NiPt(BO₃)₂ in R3̄ (temperature: 600 K) was studied in r²SCAN+U, where its median mean free path Λ of thermal energy carriers equals 44 nm, its median group velocity of heat-carrying phonons equals 3.6 km s⁻¹ and its median relaxation time τ of the heat carriers equals 11 ps.
SrIn2SnO6 in R-3 (at 300 K) was studied in DFT-r2SCAN, where its median mean free path Λ of thermal energy carriers equals 57 nm, its median group velocity of heat-carrying phonons equals 3.2 km s⁻¹ and its median relaxation time τ of the heat carriers equals 16 ps.
Within DFT-r2SCAN, MgIn2F8 in C2/m (at 300 K) is found to have a median mean free path Λ of thermal energy carriers of 19 nm, a median group velocity of heat-carrying phonons of 2.9 km s⁻¹ and a median relaxation time τ of the heat carriers of 6.0 ps.
CuMg2(AsO4)2 in P-1 (at 600 K) was studied in DFT-r2SCAN, where its median mean free path Λ of thermal energy carriers equals 20 nm, its median group velocity of heat-carrying phonons equals 3.0 km s⁻¹ and its median relaxation time τ of the heat carriers equals 5.8 ps.
CdGa4Sb4S in R3m (at 300 K) was studied in r²SCAN+rVV10, where its median mean free path Λ of thermal energy carriers equals 150 nm, its median group velocity of heat-carrying phonons equals 2.1 km s⁻¹ and its median relaxation time τ of the heat carriers equals 71 ps.
Within DFT-r2SCAN, the Hf-Fe-Ru-Sn compound HfFeRuSn in F4̄3m (temperature: 300 K) is found to have a median mean free path Λ of thermal energy carriers of 41 nm, a median group velocity of heat-carrying phonons of 2.5 km s⁻¹ and a median relaxation time τ of the heat carriers of 17 ps.
Within r²SCAN+rVV10, Nb₂S₉ (niobium sulfide) in P1̄ (temperature: 600 K) is found to have a median mean free path Λ of thermal energy carriers of 14 nm, a median group velocity of heat-carrying phonons of 2.2 km s⁻¹ and a median relaxation time τ of the heat carriers of 6.3 ps.
Within DFT-r2SCAN, LaZnPO in R3̄m (temperature: 300 K) is found to have a median mean free path Λ of thermal energy carriers of 86 nm, a median group velocity of heat-carrying phonons of 2.8 km s⁻¹ and a median relaxation time τ of the heat carriers of 27 ps.
rhombohedral ScF₃ in R3̄c (temperature: 300 K) was studied in DFT-r2SCAN, where its median mean free path Λ of thermal energy carriers equals 2.3 nm, its median group velocity of heat-carrying phonons equals 3.2 km s⁻¹ and its median relaxation time τ of the heat carriers equals 0.60 ps.
Within DFT-r2SCAN, V₃Se₄ (vanadium selenide) in C2/m (temperature: 300 K) is found to have a median mean free path Λ of thermal energy carriers of 36 nm, a median group velocity of heat-carrying phonons of 2.6 km s⁻¹ and a median relaxation time τ of the heat carriers of 13 ps.
Within DFT-r2SCAN, Sr₇CaPd₂O₁₂ (strontium calcium palladium oxide) in R32 (temperature: 300 K) is found to have a median mean free path Λ of thermal energy carriers of 31 nm, a median group velocity of heat-carrying phonons of 3.0 km s⁻¹ and a median relaxation time τ of the heat carriers of 7.9 ps.
Within DFT-r2SCAN, Sn3O4 in P42/mbc (at 600 K) is found to have a median mean free path Λ of thermal energy carriers of 40 nm, a median group velocity of heat-carrying phonons of 2.2 km s⁻¹ and a median relaxation time τ of the heat carriers of 15 ps.
Within DFT-r2SCAN, chalcopyrite ZnGeAs₂ (temperature: 300 K) is found to have a median mean free path Λ of thermal energy carriers of 210 nm, a median group velocity of heat-carrying phonons of 2.6 km s⁻¹ and a median relaxation time τ of the heat carriers of 70 ps.
Ba₃MgRu₂O₉ (barium magnesium ruthenium oxide) in P3̄m1 (temperature: 600 K) was studied in DFT-r2SCAN, where its median mean free path Λ of thermal energy carriers equals 23 nm, its median group velocity of heat-carrying phonons equals 3.2 km s⁻¹ and its median relaxation time τ of the heat carriers equals 5.9 ps.
PbVO3Cl in Pnma (at 300 K) was studied in r²SCAN+rVV10, where its median mean free path Λ of thermal energy carriers equals 3.5 nm, its median group velocity of heat-carrying phonons equals 2.5 km s⁻¹ and its median relaxation time τ of the heat carriers equals 1.0 ps.
ZnNi2F6 in P42/mnm (at 600 K) was studied in r²SCAN+U, where its median mean free path Λ of thermal energy carriers equals 8.9 nm, its median group velocity of heat-carrying phonons equals 2.9 km s⁻¹ and its median relaxation time τ of the heat carriers equals 2.8 ps.
Within r²SCAN+rVV10, ZnTe in F-43m (at 600 K) is found to have a median mean free path Λ of thermal energy carriers of 170 nm, a median group velocity of heat-carrying phonons of 2.1 km s⁻¹ and a median relaxation time τ of the heat carriers of 94 ps.
Within r²SCAN+U, ZnMnSn₂O₆ (zinc manganese tin oxide) in R3 (temperature: 300 K) is found to have a median mean free path Λ of thermal energy carriers of 49 nm, a median group velocity of heat-carrying phonons of 3.2 km s⁻¹ and a median relaxation time τ of the heat carriers of 12 ps.
AgSnO(PO₄) in C2/c (temperature: 600 K) was studied in DFT-r2SCAN, where its median mean free path Λ of thermal energy carriers equals 1.8 nm, its median group velocity of heat-carrying phonons equals 2.1 km s⁻¹ and its median relaxation time τ of the heat carriers equals 0.88 ps.
double perovskite Sr₂MgMoO₆ in P2₁/c (temperature: 600 K) was studied in DFT-r2SCAN, where its median mean free path Λ of thermal energy carriers equals 1.1 nm, its median group velocity of heat-carrying phonons equals 2.5 km s⁻¹ and its median relaxation time τ of the heat carriers equals 0.71 ps.
FeAl₂O₄ (iron aluminum oxide) in I4₁/amd (temperature: 300 K) was studied in r²SCAN+U, where its median mean free path Λ of thermal energy carriers equals 55 nm, its median group velocity of heat-carrying phonons equals 4.2 km s⁻¹ and its median relaxation time τ of the heat carriers equals 11 ps.
δ′-SrSiO₃ (temperature: 600 K) was studied in DFT-r2SCAN, where its median mean free path Λ of thermal energy carriers equals 11 nm, its median group velocity of heat-carrying phonons equals 3.0 km s⁻¹ and its median relaxation time τ of the heat carriers equals 3.3 ps.
BaO (barium oxide) in P6₃/mmc (temperature: 300 K) was studied in DFT-r2SCAN, where its median mean free path Λ of thermal energy carriers equals 4.2 nm, its median group velocity of heat-carrying phonons equals 2.0 km s⁻¹ and its median relaxation time τ of the heat carriers equals 2.5 ps.
LaCrIrO₆ (lanthanum chromium iridium oxide) in P3̄1c (temperature: 600 K) was studied in r²SCAN+U, where its median mean free path Λ of thermal energy carriers equals 6.9 nm, its median group velocity of heat-carrying phonons equals 2.4 km s⁻¹ and its median relaxation time τ of the heat carriers equals 3.1 ps.
CoU₂O₆ (cobalt uranium oxide) in P321 (temperature: 600 K) was studied in r²SCAN+U, where its median mean free path Λ of thermal energy carriers equals 24 nm, its median group velocity of heat-carrying phonons equals 2.3 km s⁻¹ and its median relaxation time τ of the heat carriers equals 8.8 ps.
Within r²SCAN+U, Ca₃Cr₂Ti₃O₁₂ (calcium chromium titanium oxide) in Ia3̄d (temperature: 600 K) is found to have a median mean free path Λ of thermal energy carriers of 21 nm, a median group velocity of heat-carrying phonons of 3.9 km s⁻¹ and a median relaxation time τ of the heat carriers of 4.4 ps.
GaPSe₂S₂ in P1 (temperature: 600 K) was studied in r²SCAN+rVV10, where its median mean free path Λ of thermal energy carriers equals 27 nm, its median group velocity of heat-carrying phonons equals 2.3 km s⁻¹ and its median relaxation time τ of the heat carriers equals 11 ps.
Within DFT-r2SCAN, pyrite-type CdS2 in Pa-3 (at 300 K) is found to have a median mean free path Λ of thermal energy carriers of 53 nm, a median group velocity of heat-carrying phonons of 2.3 km s⁻¹ and a median relaxation time τ of the heat carriers of 22 ps.
Within DFT-r2SCAN, CuAlGeS₄ in I4̄ (temperature: 300 K) is found to have a median mean free path Λ of thermal energy carriers of 140 nm, a median group velocity of heat-carrying phonons of 2.9 km s⁻¹ and a median relaxation time τ of the heat carriers of 39 ps.
Within r²SCAN+rVV10, NiPSe₃ in C2/m (temperature: 600 K) is found to have a median mean free path Λ of thermal energy carriers of 35 nm, a median group velocity of heat-carrying phonons of 2.6 km s⁻¹ and a median relaxation time τ of the heat carriers of 11 ps.
Within DFT-r2SCAN, RbCuO₂ (rubidium copper oxide) in Cmcm (temperature: 300 K) is found to have a median mean free path Λ of thermal energy carriers of 7.3 nm, a median group velocity of heat-carrying phonons of 3.5 km s⁻¹ and a median relaxation time τ of the heat carriers of 1.7 ps.
weberite-type Y₃TaO₇ in C222₁ (temperature: 300 K) was studied in DFT-r2SCAN, where its median mean free path Λ of thermal energy carriers equals 21 nm, its median group velocity of heat-carrying phonons equals 3.0 km s⁻¹ and its median relaxation time τ of the heat carriers equals 6.0 ps.